First-principles data

According to r²SCAN+U, monoclinic MoInCa2O6 (P2_1/c, No. 14) has a C46 of 3.3 GPa. At the r²SCAN+rVV10 level, monoclinic ordered Cs0.5Rb1.5AgBi (Pm, No. 6) shows a mean atoms-in-molecules (AIM) charge on Cs of 0.67 e, a mean atoms-in-molecules (AIM) charge on Rb of 0.72 e, a mean atoms-in-molecules (AIM) charge on Ag of -0.35 e and a mean atoms-in-molecules (AIM) charge on Bi of -1.06 e.